First-principles data

CoRh2Pt [P4/mmm] by r2SCAN meta-GGA -> bulk modulus 248 GPa
TiBe [Pm-3m] by r2SCAN meta-GGA -> interband ε2 (3 eV) 20, interband ε2 (5 eV) 5.4
Sr3IrO6 [P21/c], (10-1) face, O termination above O and O, from the bulk band edges by HSE06 hybrid DFT -> surface ionization energy 5.9 eV
Ba2Al2Te5 [R-3m] by r2SCAN meta-GGA -> volume 38 Å³ per atom
Cs2Al2P2S [C2/m] by HSE06 hybrid DFT -> lowest optical phonon at the zone centre (negative if imaginary) 49.48 cm⁻¹
Ti2FeNiIr2In2 [P-4m2] by r2SCAN meta-GGA -> log moment slope with log volume 1.75, hydrostatic bulk modulus 182 GPa
ordered NbS0.5Se0.5Te [P3m1], P3m1 ordered phase, 20% dissimilar pairs by HSE06 hybrid DFT (remark: doubtful: it includes the strain energy of another functional's geometry) -> formation energy -0.8 eV per atom
Sr2MgCu3Sb4 [P-4m2] by r2SCAN meta-GGA -> bulk modulus 61 GPa
FeCoGa [P-3m1] by r2SCAN meta-GGA -> formation energy -0.1 eV per atom
RbNpVO6 [C2] by r2SCAN meta-GGA -> energy above hull 5 meV/atom, cohesive energy 5.72 eV/atom, density 4.62 g/cm³, formation energy with spin-orbit coupling -2.752 eV/atom
Li5NiN2 [P6/mmm], double counting: fixed, bands: pbesol, kelvin: 600 by PBEsol+DMFT at 600 K with a fixed double counting -> magnetic ions' share of the states at the poorer edge of the gap by DMFT, taken as 0 if there is no gap or a wide band sets it 51 %
SrIn2P2 [R-3m] by HSE06 hybrid DFT -> calculated smallest direct gap 0.852 eV